Simulation summary

Crystal & Space group & System & observed & Method & Remark & Result \\
\hline
triclinic Re3HSe4 & P-1 & - & - & r²SCAN+rVV10 & - & volume 20.2 A^3/atom \\
orthorhombic VNiP (vanadium nickel phosphide) & Pnma & dilute Mn impurity & - & DFT-r2SCAN & it replaces V; with a chemical potential of -1.41 eV for the replaced atom & ΔH_sol (elemental solute reference) -0.81 eV \\
rhombohedral BiIn4SnS8 (bismuth indium tin sulfide) & R3m & - & - & r²SCAN+rVV10 & - & volume 25.5 A^3/atom \\
trigonal MgZrN2 (magnesium zirconium nitride) & P3m1 & - & - & DFT-r2SCAN & - & electronic contribution to the dielectric constant from r2SCAN 6.80 \\
PrNi4B & P6/mmm & (10-11) surface, ending in half a plane of Pr over Ni & - & DFT-r2SCAN & - & workfunction 3.47 eV \\
Sc2ZrSi2 & P4/mbm & - & - & DFT-r2SCAN & - & maximum magnetic moment on an individual atom 0.27 μB; magnetisation μ_0M 0.00 T; absolute value of the spin polarization at E_F 0.00 %; energy change from FM to the most stable non-FM ordering -5 meV per magnetic atom \\
Mg14ZnSb & Amm2 & - & - & DFT-r2SCAN & - & optical absorption per unit volume of a small spherical particle in water between 400 and 700 nm 6.3 μm²/μm³; optical absorption per unit volume of a small spherical particle in water between 700 and 1350 nm 1.5 μm²/μm³ \\
tetragonal Fe4CoPd2Ni intermetallic & I4/mmm & - & - & DFT (LDA) & - & local orbital moment on the most magnetic species 0.063 μB; Hill-averaged Poisson ratio 0.305; speed of sound (longitudinal, polycrystalline) 5.841 km s⁻¹; transverse sound velocity v_t of the polycrystalline aggregate 3.092 km s⁻¹; elastic Debye temperature θ_D 454.8 K \\
CuAu-ordered AlInAs2 & - & Mg_In, under the most favorable growth conditions for the defect & - & r²SCAN+rVV10 with HSE06 band edges & - & E_form (E_F at midgap) 0.26 eV \\
P63/mmc Hf3Al3C5(0001) on I41md NbP(101) & - & - & - & r²SCAN+rVV10 & - & work of separation 3.04 J m⁻²; smallest cross-interface atomic separation 2.29 Å; work function of Hf3Al3C5 minus that of NbP -2.66 eV \\
YFe3 & R-3m & - & saturation moment per atom = 1.25 μB & DFT-r2SCAN & - & net magnetic moment μ 1.62 μB/atom \\
tetragonal NbZrGe2Sb2 & P4mm & - & - & DFT-r2SCAN & - & density of electronic states at ε_F 0.28 per eV per atom \\
monoclinic Sc6RhZn3 intermetallic & P21/m & - & - & DFT-r2SCAN & - & N_3d(E_F) of Sc in states/(eV·Sc atom) 0.81; N_4d(E_F) of Rh in states/(eV·Rh atom) 0.17; N_3d(E_F) of Zn in states/(eV·Zn atom) 0.019 \\
half-Heusler HfPtGe & F-43m & +2.4% biaxial strain in the (111) plane & - & DFT-PBEsol & - & calculated E_gap 0.82 eV \\
orthorhombic BaSrSi (barium strontium silicide) & Pnma & (101) face, outermost layer Ba, subsurface Si, from the bulk band edges & - & DFT-r2SCAN & - & surface IP 2.23 eV \\
orthorhombic CsNpTaO6 (cesium neptunium tantalum oxide) & Imma & - & - & DFT-HSE06 & - & calculated E_gap 3.43 eV \\
Cs2AgCuF6 & I4/mmm & - & - & r²SCAN+U & - & mean Bader atomic volume of cesium 30.0 Å³; mean Bader atomic volume of silver 15.3 Å³; mean Bader atomic volume of copper 9.3 Å³; mean Bader atomic volume of fluorine 13.6 Å³ \\
SiN2 & Pa-3 & +1% uniaxial strain along [110] & - & HSE06+BSE & - & RI at 589 nm (incl. excitons) 2.353 \\
tetragonal InAg2BSe4 & I-4 & - & - & G₀W₀@r²SCAN (with r²SCAN's spin-orbit coupling added) & - & minimum vertical band gap from one-shot GW with spin-orbit coupling 1.61 eV; calculated energy difference between the lowest direct and fundamental quasiparticle gaps (G₀W₀ including spin–orbit coupling) 0.06 eV \\
TlLaGeSe4 & Pbca & Pb on Tl's site & - & r²SCAN+rVV10 with HSE06 band edges & further charges may be stable & E(+/-) - E_VBM 1.53 eV; E_CBM - E(+/-) 0.46 eV \\
trigonal Mg2Al2S5 (magnesium aluminum sulfide) & P-3m1 & - & - & r²SCAN+rVV10 & - & shear modulus of elasticity 26.7 GPa; E 67.2 GPa; Poisson's ratio σ 0.26; volumetric mass density 2.44 g/cm³; bulk modulus 42.4 GPa; elastic anisotropy index Aᵁ 1.6 \\
hexagonal InGaTe3 (indium gallium telluride) & P61 & - & - & B1WC & - & calculated E_gap 1.59 eV \\
rhombohedral Sc3In3ZrSe8 (scandium indium zirconium selenide) & R-3m & - & - & DFT-r2SCAN & - & lowest zone-centre optic mode frequency (negative when imaginary) 24.36 cm⁻¹ \\
triclinic LuMoO4 (lutetium molybdenum oxide) & P-1 & - & - & DD-r²SCANH with spin-orbit coupling & - & calculated E_gap 2.37 eV \\
BaZnCrF7 & P21/c & - & - & r²SCAN+U & - & Bader partial charge averaged over Ba sites 1.77 e; Bader partial charge averaged over Zn sites 1.52 e; Bader partial charge averaged over Cr sites 2.05 e; Bader partial charge averaged over F sites -0.76 e \\
TiNi2Ga & P4/mmm & - & - & DFT-HSE06 & - & calculated E_gap 0.00 eV \\
zincospiroffite (Zn2Te3O8) & - & (111) face, outermost layer Te, subsurface ZnO3, from the bulk band edges & - & DFT-r2SCAN & - & surface electron affinity 2.59 eV \\
non-crystalline 50Ta2O5-25La2O3-25Nb2O5 (mol%) & - & - & - & r²SCAN+rVV10 & a learned potential made the glass & κ_min (Cahill-Pohl, 300 K) 0.75 W/(m·K); Cahill-Pohl minimum thermal conductivity at high temperature 0.80 W/(m·K); longitudinal elastic wave speed 4.15 km s⁻¹; shear wave velocity 2.20 km s⁻¹ \\
orthorhombic CsPuNbO6 (cesium plutonium niobium oxide) & Imma & - & - & DFT-r2SCAN & - & energy above the hull (EAH) 66 meV per atom; cohesion energy 5.73 eV atom⁻¹; volumetric mass density 6.05 g/cm³; spin-orbit-corrected formation energy per atom -2.737 eV atom⁻¹ \\
triclinic SrBi4Fe5O15 (strontium bismuth iron oxide) & P1 & - & - & r²SCAN+U shifted to the HSE06 gap & - & index of refraction at 37° to the b-axis for a wavelength of 589 nm 2.04; n(589 nm) at 17° from the a axis 2.13; n(589 nm) at 7° from c 2.34 \\
monoclinic BaMnFeF7 (barium manganese iron fluoride) & P21/c & - & - & r²SCAN+U & - & T_C 120 K; magnetic ordering temperature in the mean-field approximation 220 K; Curie–Weiss temperature -235 K; width of the magnon spectrum 24 meV \\
KAg5S3 & P-62c & self-trapped hole & - & DFT-r2SCAN & no self-trapped carrier was found & energy gain of the trapped state over the delocalized state 0.00 eV \\